Calculated properties

## In3N2P (space group P3m1)
PET-OMat-S (machine-learned potential) results
volume of the unit cell: 229.8 Å³
number of atoms in the cell: 12
volume per atom: 19.15 Å³